DFT results

Calculations on Ti₂SiGeO₈ (No. 44) with rigid-ion Morse (force field) yield a unit cell volume of 232.2 Å³ and a number of atoms in the cell of 24.
Calculations on LiCaMgSiN3 (C2/m) with HSEsol yield a conventional cell volume (28 atoms) of 317.8 Å³.
With DFT-PBEsol, we obtain for TiZrHfN₃ (No. 156) a volume of the unit cell of 65.10 Å³, a number of formula units Z of 1 and a volume per atom of 10.85 Å³.
With DFT (r2SCAN), we obtain for PuLi₂O₃ (No. 65) a unit cell volume of 148.6 Å³, a number of formula units Z of 2 and a volume per atom of 12.38 Å³.
Calculations on CuSbTe (No. 31) with DFT (r2SCAN) yield a unit cell volume (Z = 2) of 144.9 Å³.
With WC, we obtain for SiC (P63/mmc) a conventional cell volume (Z = 2) of 34.02 Å³.
With PET-OMat-S (machine-learned potential), we obtain for Mn₈CrVTi₆ (No. 139) a unit-cell volume (Z = 2) of 410.2 Å³.
With PET-MAD-S 1.6 (machine-learned potential), we obtain for LaRa₂AsO₆ (No. 225) a cell volume (40 atoms) of 615.4 Å³ and a volume per atom of 15.38 Å³.